Calculated properties

Task: estimate the r2SCAN result for VNi2Pt (I-4m2).
Answer: unscreened Drude plasma frequency ħω_p 3.99 eV, smallest eigenvalue of the unscreened plasma frequency tensor 3.59 eV, lowest plasmon energy 22.57 eV, solar absorptance of an opaque sample 34 %, light transmittance τv of a 10 nm layer 6 % and width of the photon-energy range with hyperbolic dispersion 0.00 eV